Simulation summary

AuEu (Pnma) by DFT-r2SCAN → nearest-neighbour Au–Au distance 2.98 Å, nearest-neighbour bond length d(Eu–Au) 3.16 Å
PbCuO2Cl (Cmcm) by DFT-r2SCAN → nearest-neighbour bond length d(Cu–O) 1.82 Å, nearest-neighbour bond length d(Pb–O) 2.55 Å, nearest-neighbour bond length d(Pb–Cl) 3.05 Å
Cd2NaFr3F9 (P-3m1) by DFT-r2SCAN → nearest-neighbour bond length d(Cd–F) 2.16 Å, nearest-neighbour bond length d(Na–F) 2.36 Å, nearest-neighbour bond length d(Fr–F) 3.15 Å
TiVC (P3m1) by DFT-r2SCAN → nearest-neighbour bond length d(V–C) 2.03 Å, nearest-neighbour bond length d(Ti–C) 2.11 Å
CsScP2Se7 (C2) by r2SCAN+rVV10 → nearest-neighbour bond length d(P–Se) 2.18 Å, nearest-neighbour bond length d(Sc–Se) 2.69 Å, nearest-neighbour bond length d(Cs–Se) 3.62 Å
Zn4Pt13La6 (Im-3m) by DFT-r2SCAN → nearest-neighbour bond length d(Pt–Zn) 2.64 Å, nearest-neighbour bond length d(La–Pt) 2.95 Å
Gd6C3Cl5 (C2/m) by DFT-r2SCAN → nearest-neighbour bond length d(Gd–C) 2.45 Å, nearest-neighbour bond length d(Gd–Cl) 2.70 Å
AlCuLaSi2 (I-4m2) by DFT-r2SCAN → nearest-neighbour Si–Si distance 2.48 Å, nearest-neighbour bond length d(Al–Si) 2.51 Å, nearest-neighbour bond length d(Cu–Si) 2.51 Å, nearest-neighbour bond length d(La–Si) 3.17 Å